We ran r2SCAN on monoclinic Mg4Pd2Au3 in No. 12 and found that its real part of the dielectric function at 633 nm is -15 and its absorptive part ε2 of the complex permittivity for 633 nm light is 7.7.
When orthorhombic Sc3PdSe in No. 63 is calculated with r2SCAN, the real part of the dielectric function at 633 nm is -1.2 and the absorptive part ε2 of the complex permittivity for 633 nm light is 8.9.
We ran r2SCAN on tetragonal Sc2Cu2Sb in No. 127 and found that its real part of the dielectric function at 633 nm is 5.0 and its absorptive part ε2 of the complex permittivity for 633 nm light is 20.
We ran r2SCAN on monoclinic Au2ZnSn2 in No. 11 and found that its real part of the dielectric function at 633 nm is -26 and its absorptive part ε2 of the complex permittivity for 633 nm light is 18.
When cubic LiPtGa2 in No. 225 is calculated with r2SCAN, the real part of the dielectric function at 633 nm is -6.1 and the absorptive part ε2 of the complex permittivity for 633 nm light is 10.
We ran r2SCAN on monoclinic SrMg3Ag2 in No. 12 and found that its real part of the dielectric function at 633 nm is -16 and its absorptive part ε2 of the complex permittivity for 633 nm light is 6.9.
We ran r2SCAN on tetragonal HfCuSi in No. 129 and found that its real part of the dielectric function at 633 nm is 6.6 and its absorptive part ε2 of the complex permittivity for 633 nm light is 15.
When tetragonal VNiZn in No. 107 is calculated with r2SCAN, the real part of the dielectric function at 633 nm is 5.2 and the absorptive part ε2 of the complex permittivity for 633 nm light is 22.
We ran r2SCAN on tetragonal Hf6TiIn in No. 123 and found that its real part of the dielectric function at 633 nm is -4.7 and its absorptive part ε2 of the complex permittivity for 633 nm light is 22.
We ran r2SCAN on cubic TiVRuSn in No. 216 and found that its real part of the dielectric function at 633 nm is 32 and its absorptive part ε2 of the complex permittivity for 633 nm light is 23.
When La4Ir3 in R-3m is calculated with r2SCAN, the real part of the dielectric function at 633 nm is 0.80 and the absorptive part ε2 of the complex permittivity for 633 nm light is 21.
When rhombohedral YPdGe2 in No. 166 is calculated with r2SCAN, the real part of the dielectric function at 633 nm is 4.0 and the absorptive part ε2 of the complex permittivity for 633 nm light is 19.